DFT results

According to r²SCAN+U, Br5 Cu1 Pu1 Tl1 in C2/c, no. 15 has a spin splitting between the valence band edges of 0.05 eV and an energy of the other spin channel's band edge above the conduction band minimum of 1.71 eV. At the DFT-r2SCAN level, Pb4CmF11 in R3m, no. 160 shows a spin splitting between the valence band edges of 0.21 eV and an energy of the other spin channel's band edge above the conduction band minimum of 0.04 eV. According to r²SCAN+U, Ba4 Fe1 Nb1 O8 in P21/c, no. 14 has a spin splitting between the valence band edges of 0.01 eV and an energy of the other spin channel's band edge above the conduction band minimum of 0.07 eV. According to DFT-r2SCAN, Rb5EuMo4O16 in P2/m has a spin splitting between the valence band edges of 0.11 eV and an energy of the other spin channel's band edge above the conduction band minimum of 3.61 eV. At the r²SCAN+U level, Cl8 Fr3 Pu2 in P-1, no. 2 shows a spin splitting between the valence band edges of 4.07 eV and an energy of the other spin channel's band edge above the conduction band minimum of 1.09 eV. According to r²SCAN+U, Na2GaCrF8 in Cmmm has a spin splitting between the valence band edges of 1.96 eV and an energy of the other spin channel's band edge above the conduction band minimum of 0.88 eV. At the r²SCAN+rVV10 level, K4 Np3 Se8 Y1 in R-3m, no. 166 shows a spin splitting between the valence band edges of 1.53 eV and an energy of the other spin channel's band edge above the conduction band minimum of 0.35 eV. According to r²SCAN+rVV10, C16H24CoN2O14S2 in P-1, no. 2 has a spin splitting between the valence band edges of 0.59 eV and an energy of the other spin channel's band edge above the conduction band minimum of 0.00 eV. According to r²SCAN+U, Ag4 Mn3 O8 in R32, no. 155 has a spin splitting between the valence band edges of 0.29 eV and an energy of the other spin channel's band edge above the conduction band minimum of 0.79 eV. At the r²SCAN+rVV10 level, Cs3NaU3Se8 in R-3m shows a spin splitting between the valence band edges of 1.02 eV and an energy of the other spin channel's band edge above the conduction band minimum of 0.99 eV. At the r²SCAN+rVV10 level, F13 Nb2 in P-1, no. 2 shows a spin splitting between the valence band edges of 0.00 eV and an energy of the other spin channel's band edge above the conduction band minimum of 3.39 eV. According to DFT-r2SCAN, K1 O5 Pa1 V1 in C2/c, no. 15 has a spin splitting between the valence band edges of 2.92 eV and an energy of the other spin channel's band edge above the conduction band minimum of 0.52 eV.